Computed values

crystal, space group, system, method, result
Cu, #225, uniaxial strain ∥ [111]: +1%, LDA (VWN), "resistivity times mean free path, ρλ (in the basal plane) 6.531 10⁻¹⁶ Ω m²; resistivity times mean free path, ρλ (along c) 6.566 10⁻¹⁶ Ω m²"
IrPt, #187, -, BLYP, "resistivity times mean free path, ρλ (in the basal plane) 5.116 10⁻¹⁶ Ω m²; resistivity times mean free path, ρλ (along c) 3.796 10⁻¹⁶ Ω m²"
beta-Sn, -, "+2% biaxial strain parallel to (001), zero out-of-plane strain", PBEsol, "resistivity times mean free path, ρλ (in the basal plane) 7.767 10⁻¹⁶ Ω m²; resistivity times mean free path, ρλ (along c) 9.568 10⁻¹⁶ Ω m²; mean in-plane stress, positive in tension 2.445 GPa"
WGeSi, #129, -, PBEsol, "resistivity times mean free path, ρλ (in the basal plane) 49.55 10⁻¹⁶ Ω m²; resistivity times mean free path, ρλ (along c) 33.11 10⁻¹⁶ Ω m²; Poisson's ratio (Hill average) 0.179; longitudinal speed of sound in a polycrystal 6.251 km/s; transverse speed of sound in a polycrystal 3.909 km/s; elastic Debye temperature 530.1 K"
Ag, Fm-3m, +1.5% biaxial strain in the (001) plane, LDA, "resistivity times mean free path, ρλ (in the basal plane) 8.226 10⁻¹⁶ Ω m²; resistivity times mean free path, ρλ (along c) 8.304 10⁻¹⁶ Ω m²; energy relative to the unstrained cell 1.492 meV/atom; mean in-plane stress, positive in tension 1.177 GPa"
B2 MgAu, Pm-3m, -1.6% uniaxial strain along [001], vdW-DF-cx, "resistivity times mean free path, ρλ (in the basal plane) 8.738 10⁻¹⁶ Ω m²; resistivity times mean free path, ρλ (along c) 8.769 10⁻¹⁶ Ω m²; energy relative to the unstrained cell -0.657 meV/atom; uniaxial stress, positive in tension 0.002 GPa"
L12 HfIr3, -, "biaxial ε_∥ = +2.4%, (001) plane", r2SCAN, "resistivity times mean free path, ρλ (in the basal plane) 8.863 10⁻¹⁶ Ω m²; resistivity times mean free path, ρλ (along c) 7.599 10⁻¹⁶ Ω m²; energy relative to the unstrained cell 23.69 meV/atom; mean in-plane stress, positive in tension 9.948 GPa"
TaTiRu2, #123, -, r2SCAN, "resistivity times mean free path, ρλ (in the basal plane) 11.79 10⁻¹⁶ Ω m²; resistivity times mean free path, ρλ (along c) 9.309 10⁻¹⁶ Ω m²"
TaNbMo, I4mm, -, r2SCAN, "resistivity times mean free path, ρλ (in the basal plane) 5.841 10⁻¹⁶ Ω m²; resistivity times mean free path, ρλ (along c) 10.36 10⁻¹⁶ Ω m²"
VTaNbC3, #107, -, PBEsol, "resistivity times mean free path, ρλ (in the basal plane) 6.845 10⁻¹⁶ Ω m²; resistivity times mean free path, ρλ (along c) 21.26 10⁻¹⁶ Ω m²; Poisson's ratio (Hill average) 0.223; longitudinal speed of sound in a polycrystal 7.944 km/s; transverse speed of sound in a polycrystal 4.743 km/s; elastic Debye temperature 716.7 K"
YGa2, #191, "biaxial ε_∥ = +1.2%, (0001) plane", r2SCAN, "resistivity times mean free path, ρλ (in the basal plane) 13.77 10⁻¹⁶ Ω m²; resistivity times mean free path, ρλ (along c) 18.73 10⁻¹⁶ Ω m²"
WC-type MoC, -, at a pressure of 20 GPa, PBEsol, "resistivity times mean free path, ρλ (in the basal plane) 14.70 10⁻¹⁶ Ω m²; resistivity times mean free path, ρλ (along c) 17.69 10⁻¹⁶ Ω m²"
LaCu2, P6/mmm, at 5 GPa, r2SCAN, "resistivity times mean free path, ρλ (in the basal plane) 9.475 10⁻¹⁶ Ω m²; resistivity times mean free path, ρλ (along c) 15.00 10⁻¹⁶ Ω m²"
TiCoCuAl, #99, -, PW91, "resistivity times mean free path, ρλ (in the basal plane) 9.695 10⁻¹⁶ Ω m²; resistivity times mean free path, ρλ (along c) 15.56 10⁻¹⁶ Ω m²"
Ti2Ag, I4/mmm, +3% biaxial strain in the (001) plane, r2SCAN, "resistivity times mean free path, ρλ (in the basal plane) 19.10 10⁻¹⁶ Ω m²; resistivity times mean free path, ρλ (along c) 14.72 10⁻¹⁶ Ω m²; energy relative to the unstrained cell 8.154 meV/atom; mean in-plane stress, positive in tension 2.787 GPa"
NiAs-type SnCu, P63/mmc, at 4 GPa, r2SCAN, "resistivity times mean free path, ρλ (in the basal plane) 8.572 10⁻¹⁶ Ω m²; resistivity times mean free path, ρλ (along c) 10.36 10⁻¹⁶ Ω m²"
SnCu2Sb, #187, -, r2SCAN, "resistivity times mean free path, ρλ (in the basal plane) 9.544 10⁻¹⁶ Ω m²; resistivity times mean free path, ρλ (along c) 11.66 10⁻¹⁶ Ω m²"
rock-salt ZrC, #225, "biaxial ε_∥ = +2.25%, (001) plane", BLYP, "resistivity times mean free path, ρλ (in the basal plane) 32.40 10⁻¹⁶ Ω m²; resistivity times mean free path, ρλ (along c) 34.83 10⁻¹⁶ Ω m²; energy relative to the unstrained cell 17.96 meV/atom; mean in-plane stress, positive in tension 9.083 GPa"
B2 RuAl, -, "biaxial ε_∥ = -3%, (001) plane", PBE, "resistivity times mean free path, ρλ (in the basal plane) 5.434 10⁻¹⁶ Ω m²; resistivity times mean free path, ρλ (along c) 5.798 10⁻¹⁶ Ω m²; energy relative to the unstrained cell 26.70 meV/atom; mean in-plane stress, positive in tension -10.73 GPa"
MoSi2-type Ti2Pd, -, "biaxial ε_∥ = +1.5%, (001) plane", r2SCAN, "resistivity times mean free path, ρλ (in the basal plane) 10.04 10⁻¹⁶ Ω m²; resistivity times mean free path, ρλ (along c) 16.24 10⁻¹⁶ Ω m²; energy relative to the unstrained cell 4.363 meV/atom; mean in-plane stress, positive in tension 2.967 GPa"
HfVWC2, #160, -, r2SCAN, "resistivity times mean free path, ρλ (in the basal plane) 15.78 10⁻¹⁶ Ω m²; resistivity times mean free path, ρλ (along c) 15.67 10⁻¹⁶ Ω m²; Poisson's ratio (Hill average) 0.240; longitudinal speed of sound in a polycrystal 6.169 km/s; transverse speed of sound in a polycrystal 3.606 km/s; elastic Debye temperature 519.8 K"
Ca2N, #166, "biaxial ε_∥ = +0.75%, (0001) plane", revPBE, "resistivity times mean free path, ρλ (in the basal plane) 22.53 10⁻¹⁶ Ω m²; resistivity times mean free path, ρλ (along c) 303.6 10⁻¹⁶ Ω m²; energy relative to the unstrained cell 1.125 meV/atom; mean in-plane stress, positive in tension 0.982 GPa"
fcc Pd, -, "uniaxial ε_[001] = +2.4%, ε_⊥ = 0", LDA, "resistivity times mean free path, ρλ (in the basal plane) 4.110 10⁻¹⁶ Ω m²; resistivity times mean free path, ρλ (along c) 4.072 10⁻¹⁶ Ω m²; energy relative to the unstrained cell 7.295 meV/atom; uniaxial stress, positive in tension 6.306 GPa"
ZrHfC2, P4/mmm, on the lattice of ZrTaC2, PBEsol, "resistivity times mean free path, ρλ (in the basal plane) 29.45 10⁻¹⁶ Ω m²; resistivity times mean free path, ρλ (along c) 28.42 10⁻¹⁶ Ω m²; Poisson's ratio (Hill average) 0.227; longitudinal speed of sound in a polycrystal 7.481 km/s; transverse speed of sound in a polycrystal 4.446 km/s; elastic Debye temperature 645.1 K"